Computed values

## Sr2CdSe2F2 in P-4m2
GGA-PBEsol results
remark: doubtful: two programs disagree under PBEsol
birefringence (extraordinary less ordinary index): -0.219

## Al5P2AsN2 in I-4m2, at 3 GPa
r²SCAN results
remark: doubtful: two programs disagree under PBEsol
birefringence (extraordinary less ordinary index): 0.094